Computed values

compound  symmetry  system  method  remark  result
RbMgAuSe2  Cmme  -  r²SCAN+rVV10  -  mean onsite force constant of the rubidium atoms 20 N/m; mean onsite force constant of the magnesium atoms 90 N/m; mean onsite force constant of the gold atoms 105 N/m; mean onsite force constant of the selenium atoms 111 N/m
CaAgBi  P63mc  O on Bi's site, in the growth that favours it most  r²SCAN+rVV10 with HSE06 band edges  further charges may be stable  ΔH_f (E_F = E_VBM + E_g/2) 2.76 eV
Sc8CSe3S4  R-3m  -  r2SCAN  -  DOS at the Fermi level 0.44 per eV per atom
Cu5Au2  C2/m  -  r2SCAN  -  reflectivity at 450 nm 54 %; reflectivity at 550 nm 64 %; reflectivity at 633 nm 68 %; reflectivity at 650 nm 70 %
LuBi(BO3)2  R-3  self-trapped electron  r2SCAN  -  E_trap 1.15 eV; trap level below the conduction band edge 2.92 eV; energy cost of the lattice distortion 1.77 eV
1T-ZrS2  -  -  rev-vdW-DF2  -  interlayer sliding barrier 2.80 meV Å⁻²; energy barrier for interlayer sliding at the more resistant gap if two exist 2.80 meV Å⁻²
SrLaAuO3  Cmcm  electrons  HSE06 + spin-orbit coupling  -  Seebeck coefficient (1e+18 cm⁻³ doping, 300 K) -583 μV/K; Seebeck coefficient (1e+19 cm⁻³ doping, 300 K) -384 μV/K; Seebeck coefficient (1e+20 cm⁻³ doping, 300 K) -187 μV/K; Seebeck coefficient (1e+21 cm⁻³ doping, 300 K) -31 μV/K
Pt(111) on Ni2Si(210)  -  -  r²SCAN+rVV10  this method failed its lab check  interfacial work of separation 4.11 J m-2; adhesion work (no more than twice the surface energy of the metal) 4.11 J m-2; contact angle (CA) 17 °